First-principles data

## Fe2Co3Ga [C2/m]
MACE-MPA-0 (machine-learned potential) results
volume of the unit cell (12 atoms): 141.9 Å³
volume per atom: 11.83 Å³

## CaTa2O6 [Aea2]
r2SCAN meta-GGA results
unit cell volume: 449.3 Å³
number of formula units Z: 4
volume per atom: 12.48 Å³

## cubic K2SiF6
MS2 results
unit-cell volume: 526.5 Å³
number of atoms in the cell: 36

## MnRhPdPt [Pmmm]
r2SCAN meta-GGA results
volume of the conventional unit cell: 57.92 Å³
number of atoms in the cell: 4
volume per atom: 14.48 Å³

## Ba3Gd2P4S16 [Pbcn]
r2SCAN meta-GGA results
unit cell volume: 2558 Å³
number of formula units Z: 4

## Sn3Ge4C [P3m1]
MACE-MPA-0 (machine-learned potential) results
unit-cell volume: 193.5 Å³
number of atoms in the cell: 8
volume per atom: 24.19 Å³

## GeSi3O8 [P-4m2]
r2SCAN meta-GGA results
cell volume: 213.3 Å³
number of atoms in the cell: 12
volume per atom: 17.77 Å³

## TlSe3 [Aea2]
r2SCAN+rVV10 results
cell volume (16 atoms): 449.0 Å³

## Fe2Co2PtNi [P4/mmm]
GGA-PBE results
unit-cell volume: 73.12 Å³
number of atoms in the cell: 6

## SnInS2Br [P21/m]
r2SCAN+rVV10 results
volume of the unit cell: 277.1 Å³
number of atoms in the cell: 10
volume per atom: 27.71 Å³

## 1T-ZrS2 [P-3m1]
optB86b-vdW results
volume of the unit cell (Z = 1): 67.35 Å³
volume per atom: 22.45 Å³

## BaMn3O4 [I-42m]
r2SCAN meta-GGA results
unit-cell volume (16 atoms): 231.7 Å³
volume per atom: 14.48 Å³

## NH4In2I3 [P-42m]
rev-vdW-DF2 results
unit cell volume (Z = 1): 224.8 Å³

## SrH2 [R-3m]
HSEsol results
cell volume V (hexagonal axes): 422.3 Å³
number of formula units Z: 9

## CuTiN2 [P63/mmc]
GGA-PBEsol results
unit cell volume (8 atoms): 75.34 Å³
volume per atom: 9.418 Å³

## BaSn2S5 [Pccn]
optB86b-vdW results
unit-cell volume (32 atoms): 807.7 Å³
volume per atom: 25.24 Å³

## Ta4CoSi [P4/mcc]
r2SCAN+rVV10 results
conventional cell volume: 188.0 Å³
number of formula units Z: 2

## SrPdSb [P-6m2]
r2SCAN meta-GGA results
volume of the conventional unit cell: 81.28 Å³
number of formula units Z: 1

## La2Pd4Al3Si [P-4m2]
MS-PBEl results
volume of the conventional unit cell: 192.8 Å³
number of formula units Z: 1

## Zr2As3Se [P4/nmm]
r2SCAN meta-GGA results
volume of the conventional unit cell: 234.7 Å³
number of formula units Z: 2

## IrPS [P213]
MACE-MPA-0 (machine-learned potential) results
unit cell volume (12 atoms): 187.3 Å³

## ThAsTe [P4/nmm]
r2SCAN meta-GGA results
unit cell volume: 166.2 Å³
number of atoms in the cell: 6

## Y2Co8SiGe [Immm]
r2SCAN meta-GGA results
volume of the unit cell: 338.0 Å³
number of formula units Z: 2

## Cs2MnPdCl6 [I4/mmm]
PBE+U results
unit cell volume (20 atoms): 603.0 Å³
volume per atom: 30.15 Å³

## Ba2SrHf3O9 [P4/mmm]
GGA-PBEsol results
unit-cell volume (15 atoms): 211.2 Å³

## Li2SrSnSe4 [I-42m]
r2SCAN meta-GGA results
conventional cell volume: 411.3 Å³
number of atoms in the cell: 16

## Mg2Pt4Zn2B [I4/mmm]
DFT-LDA results
cell volume V (18 atoms): 250.5 Å³

## HfSnS4 [P-3m1]
rVV10 results
unit cell volume (Z = 4): 556.4 Å³
volume per atom: 23.18 Å³

## C4H12CuN10O8 [P21/c]
r2SCAN+rVV10 results
volume of the conventional unit cell: 621.6 Å³
number of atoms in the cell: 70
volume per atom: 8.880 Å³

## Pd2P [Cmc21]
HSE06 hybrid DFT results
unit-cell volume (24 atoms): 345.6 Å³
volume per atom: 14.40 Å³

## LuCBr [C2/m]
r2SCAN+rVV10 results
unit cell volume (12 atoms): 240.1 Å³

## Ca2AgMn2V3O12 [I41/acd]
r2SCAN+U results
cell volume V: 1987 Å³
number of formula units Z: 8
volume per atom: 12.42 Å³